MACE-MPA-0 (machine-learned potential) run on Ta2CuSb3 [P-4m2] finished: unit cell volume = 117.8 Å³, number of formula units Z = 1
PBEsol run on GaCuNi [Amm2] finished: unit cell volume = 165.7 Å³, number of formula units Z = 4
r²SCAN+rVV10 run on Rb2SiF6 [Fm-3m] finished: unit cell volume (Z = 4) = 571.0 Å³, volume per atom = 15.86 Å³
HSE06 run on Nb3B2 [P4/mbm] finished: unit cell volume (10 atoms) = 125.4 Å³
r²SCAN+D4 run on Cu2LuLi2Te4 [P-3m1] finished: unit cell volume = 213.7 Å³, number of formula units Z = 1, volume per atom = 23.74 Å³
PBEsol run on GaPt2Ag [I4/mmm] finished: unit cell volume = 120.6 Å³, number of formula units Z = 2, volume per atom = 15.07 Å³
PBEsol run on GaAl3AsBi3 [P3m1] finished: unit cell volume = 236.8 Å³, number of atoms in the cell = 8
PBEsol run on Cd8SSe7 [P3m1] finished: unit cell volume = 444.8 Å³, number of formula units Z = 1
r2SCAN run on Fe9Y2Si8 [R-3m] finished: unit cell volume (hexagonal axes) = 757.5 Å³, number of atoms in the cell = 57, volume per atom = 13.29 Å³
LDA run on hcp Tl finished: unit cell volume (2 atoms) = 55.71 Å³
PBEsol run on CuHg2AlSe4 [I-42m] finished: unit cell volume (Z = 2) = 396.8 Å³
r2SCAN run on delafossite PdCoO2 [R-3m] finished: unit cell volume (hexagonal axes, 12 atoms) = 123.2 Å³
PET-OMat-S (machine-learned potential) run on Mo2NbW6Ta3 [Immm] finished: unit cell volume (24 atoms) = 400.4 Å³, volume per atom = 16.69 Å³
GFN1-xTB (tight binding) run on B2NAs [P3m1] (remark: doubtful: it relaxed to a cell whose proportions differ from the given one's by over 8%) finished: unit cell volume (12 atoms) = 139.9 Å³
rev-vdW-DF2 run on Cu2Te3 [C2/m] finished: unit cell volume = 464.4 Å³, number of formula units Z = 4
r2SCAN run on YCo2Al8 [Pbam] finished: unit cell volume (Z = 4) = 692.1 Å³, volume per atom = 15.73 Å³
r²SCANh run on Hf4Ga4Lu4Cs2O21 [P3] finished: unit cell volume (35 atoms) = 565.2 Å³, volume per atom = 16.15 Å³
r2SCAN run on zinc-blende BePo finished: unit cell volume = 202.8 Å³, number of formula units Z = 4
LDA run on SnZnLi3Pt3 [Pmm2] finished: unit cell volume = 115.0 Å³, number of atoms in the cell = 8
r2SCAN run on ZnHgBe2Se4 [Cm] finished: unit cell volume = 342.5 Å³, number of atoms in the cell = 16, volume per atom = 21.40 Å³
SCAN+rVV10 run on LaAgCdAs2 [P3m1] finished: unit cell volume (Z = 1) = 118.8 Å³, volume per atom = 23.75 Å³
PET-OMAD-S (machine-learned potential) run on Cu4TiHf2Si4 [Immm] finished: unit cell volume (22 atoms) = 309.4 Å³, volume per atom = 14.06 Å³
HSE06 run on BAl4Sb5 [Cm] finished: unit cell volume (20 atoms) = 535.9 Å³
BLYP run on Ba2NF [R-3m] finished: unit cell volume (hexagonal axes, Z = 3) = 297.8 Å³
r2SCAN run on HgMgS2 [I-42d] finished: unit cell volume = 387.7 Å³, number of formula units Z = 4
r2SCAN run on NbO5As [P4/n] finished: unit cell volume (14 atoms) = 176.3 Å³
r2SCAN run on TcSr2K3O6 [C2/m] finished: unit cell volume = 385.9 Å³, number of atoms in the cell = 24, volume per atom = 16.08 Å³
PBEsol run on BaO2 [Immm] finished: unit cell volume = 106.7 Å³, number of formula units Z = 2, volume per atom = 17.78 Å³
rev-vdW-DF2 run on Ge8S3Se3Te2 [Pm] finished: unit cell volume (16 atoms) = 380.7 Å³, volume per atom = 23.80 Å³
r2SCAN run on Ga17PdNb36C18 [P-6m2] finished: unit cell volume = 1043 Å³, number of atoms in the cell = 72
r²SCAN+U run on Cu2SrO4 [Fmmm] finished: unit cell volume = 389.2 Å³, number of formula units Z = 4, volume per atom = 13.90 Å³
rev-vdW-DF2 run on GeI3 [R-3] finished: unit cell volume (hexagonal axes) = 1005 Å³, number of formula units Z = 6, volume per atom = 41.89 Å³